Calculated properties

When WTaMoRu5 (Cm) is calculated with vdW-DF-C09, the density of states within about 0.2 eV of the Fermi level is 0.888 states/eV per atom.
We ran r²SCAN on Rb2CrF8 (C2/m) and found that its distance to the next valence band of its spin is 0.02 eV.
When ThNb3O9 (P21/m) is calculated with r²SCAN, the electrons per atom (filled shells, O 2p) is 4.8 and the band centre from the Fermi level (filled shells, O 2p) is -5.51 eV.
When the Sn 3d5/2 core level of CsNaSnO3 (Cmcm) is calculated with HSE06, the binding energy from the valence band top is 481.37 eV.
When a C15 CaAl2(1 1 1) slab (Fd-3m) (half a plane of Al termination above Ca) is calculated with r²SCAN, the tensile surface stress averaged over directions is 1.2 N/m.
We ran r²SCAN on ordered ZrIn0.75Al0.25 (P4/mmm) and found that its mean interband ε2 from 800 to 2500 nm is 24.
We ran r2SCAN+U on Li2CrF6 (P21/c) (300 K) and found that its lattice thermal conductivity (a) is 2.9 W/(m K), its lattice thermal conductivity (b) is 2.9 W/(m K) and its lattice thermal conductivity (c) is 2.4 W/(m K).
We ran r²SCAN on SnNbO4 (Cm) and found that its elastic constant (C44) is 35.2 GPa, its elastic constant (C55) is 65.9 GPa, its elastic constant (C66) is 57.7 GPa, its elastic constant (C15) is -8.1 GPa, its elastic constant (C25) is -10.7 GPa and its elastic constant (C35) is -10.3 GPa.
We ran SevenNet-0 (machine-learned potential) on ordered Mg0.5Zn0.5S (R-3m) and found that its volume is 24 Å³/atom.
We ran r²SCAN on Ca3MnTa3N8 (R-3m) and found that its shear modulus is 135 GPa, its Young's modulus is 325 GPa, its Poisson ratio is 0.21, its density is 7.45 g/cm³, its hydrostatic bulk modulus is 185 GPa and its universal anisotropy index is 0.26.
We ran r²SCAN on SrBi2B4O10 (P-1) and found that its mean Bader charge (Sr) is 1.68 e, its mean Bader charge (Bi) is 2.00 e, its mean Bader charge (B) is 2.42 e and its mean Bader charge (O) is -1.53 e.
Experimentally, GeSe (Pnma) has a refractive index of 4.25 (at 589 nm). We ran r2SCAN+rVV10 shifted to the HSE06 gap on α-germanium(II) selenide (Pnma) and found that its refractive index at long wavelengths is 3.52, its electronic permittivity is 12.4, its refractive index at 589 nm is 4.50, its birefringence at long wavelengths is 0.092, its birefringence at 589 nm is 0.383 and its onset of direct absorption at 1 per μm is 1.86 eV.